Simulation summary

monoclinic HfO<sub>2</sub> (space group P2<sub>1</sub>/c, monoclinic), copper-aluminum pair (Cu<sub>i</sub>–Al<sub>Hf</sub>)
functional: HSE06
metastable E(0/1−) - E<sub>VBM</sub>: 5.65 eV
metastable E<sub>CBM</sub> - E(0/1−): 0.04 eV
metastable E(1−/2−) - E<sub>VBM</sub>: 4.87 eV
metastable E<sub>CBM</sub> - E(1−/2−): 0.81 eV

C54-TiSi<sub>2</sub>(111)/Si(001) interface with Mo substituted for Ti, 1.12×10¹⁴ per cm²
functional: HSE06
remark: an idealized interface; the same calculation in r2SCAN failed its lab check
ΔE<sub>seg</sub> from C54-TiSi<sub>2</sub>: -0.07 eV
Schottky barrier height change for electrons relative to the clean interface: -0.03 eV

MgPbSSe (space group P-6m2)
functional: r²SCAN+rVV10
remark: doubtful
electron band mass: 0.69 m_0

Sn<sub>3</sub>TiO<sub>8</sub> (space group Immm, orthorhombic), vanadium-for-tin substitution, site 2b at 0 0.5 0.5
functional: r²SCAN with HSE06 band edges
zero-phonon line (ZPL) for electron capture at q = +1: 2.00 eV
Franck-Condon shift d<sub>FC</sub> for capture of an electron by a center of charge +1: 0.93 eV
average phonon energy for electron capture in charge state +1: 74 meV
lower-bound Huang-Rhys factor for capture of an electron by the defect with charge +1: 12.5
luminescence band maximum for radiative capture of an electron by the defect with charge +1: 1.07 eV